At the DFT-r2SCAN level, Mn31AuN32 (space group I4/mmm) (remark: the magnetic order is undecided) shows a magnetic moment of 4.64 μB/formula unit.
At the r2SCAN+rVV10 level, InGa2As3 (space group Cc) shows a magnetic moment of 0.00 μB per formula unit.